DFT results

platinum, [110] axis strained uniaxially by -0.8% by LDA → density of states within about 0.2 eV of the Fermi level 1.742 states/eV per atom, mean Fermi velocity 4.464 10⁵ m/s, Drude plasma energy (mean over directions) 9.049 eV, resistivity times mean free path, ρλ (mean over directions) 3.413 10⁻¹⁶ Ω m², energy relative to the unstrained cell 0.448 meV/atom, uniaxial stress, positive in tension -1.564 GPa [observed: unstrained Pt (Fm-3m): plasma energy = 6.6 eV (300 K, infrared Drude fit)]
hexagonal Cu-Al compound CuAl (space group P63/mmc) by WC → density of states within about 0.2 eV of the Fermi level 0.319 states/eV per atom, mean Fermi velocity 7.309 10⁵ m/s
tetragonal SrCd2Si2 (strontium cadmium silicide) (space group I4/mmm) by optB88-vdW → density of states within about 0.2 eV of the Fermi level 0.284 states/eV per atom
2H-silver by PBEsol → density of states within about 0.2 eV of the Fermi level 0.290 states/eV per atom, mean Fermi velocity 12.89 10⁵ m/s, shear modulus (Hill average) 35.45 GPa, Young's modulus (Hill average) 96.57 GPa, elastic constant C11 164.9 GPa, elastic constant C12 101.2 GPa [observed: Ag (Fm-3m): shear modulus = 27 GPa (isotropic); Ag (fcc, Fm-3m): Young's modulus = 81 GPa (293 K)]
hexagonal Ir-Al compound IrAl3 (space group P63/mmc) by WC → density of states within about 0.2 eV of the Fermi level 0.238 states/eV per atom
Cu3Au-type PdCu3, (001) biaxial strain, ε = +0.8% by WC → density of states within about 0.2 eV of the Fermi level 0.381 states/eV per atom
Fe2PtNi (space group I4/mmm) by LDA → density of states within about 0.2 eV of the Fermi level 0.649 states/eV per atom, mean Fermi velocity 4.152 10⁵ m/s, spin polarisation near the Fermi level -32.74 %, largest spin moment on one atom 2.676 μB
trigonal LiTiO2 (lithium titanium oxide) (space group P-3m1) by PBEsol → density of states within about 0.2 eV of the Fermi level 0.338 states/eV per atom, mean Fermi velocity 4.478 10⁵ m/s, Drude plasma energy (mean over directions) 4.506 eV, Drude plasma energy (in the basal plane) 5.452 eV, Drude plasma energy (along c) 1.216 eV, resistivity times mean free path, ρλ (mean over directions) 11.19 10⁻¹⁶ Ω m²
tetragonal Ni6SiS2 (space group I4mm), in the unit cell of Ni6SiSe2 by PBE → density of states within about 0.2 eV of the Fermi level 0.622 states/eV per atom
tetragonal YB2C2 (space group P4/mbm) by r2SCAN → density of states within about 0.2 eV of the Fermi level 0.174 states/eV per atom
hexagonal Ti2RuC (titanium ruthenium carbide) (space group P63/mmc) by r2SCAN → density of states within about 0.2 eV of the Fermi level 0.695 states/eV per atom
tetragonal neodymium oxytelluride (space group I4/mmm) by PBEsol → density of states within about 0.2 eV of the Fermi level 2.656 states/eV per atom, spin polarisation near the Fermi level 99.99 %, largest spin moment on one atom 2.869 μB
rutile-type rhodium dioxide, P = 6 GPa by r2SCAN → density of states within about 0.2 eV of the Fermi level 0.590 states/eV per atom, Drude plasma energy (mean over directions) 3.780 eV, Drude plasma energy (in the basal plane) 3.974 eV, Drude plasma energy (along c) 3.359 eV, resistivity times mean free path, ρλ (mean over directions) 10.95 10⁻¹⁶ Ω m², resistivity times mean free path, ρλ (in the basal plane) 10.43 10⁻¹⁶ Ω m²
InAlAsSb (space group Pmm2), at 2 GPa by PBE → density of states within about 0.2 eV of the Fermi level 0.382 states/eV per atom
trigonal TaNbCN (space group P3m1), (10-10) biaxial strain, ε = -2.4% by PBEsol → density of states within about 0.2 eV of the Fermi level 0.600 states/eV per atom, mean Fermi velocity 3.978 10⁵ m/s, energy relative to the unstrained cell 10.02 meV/atom, mean in-plane stress, positive in tension -4.587 GPa
bcc potassium by r2SCAN → density of states within about 0.2 eV of the Fermi level 0.703 states/eV per atom, mean Fermi velocity 8.987 10⁵ m/s, Drude plasma energy (mean over directions) 4.250 eV, resistivity times mean free path, ρλ (mean over directions) 22.84 10⁻¹⁶ Ω m² [observed: plasma energy = 3.94 eV (from optical plasma edge, core polarisation neglected)]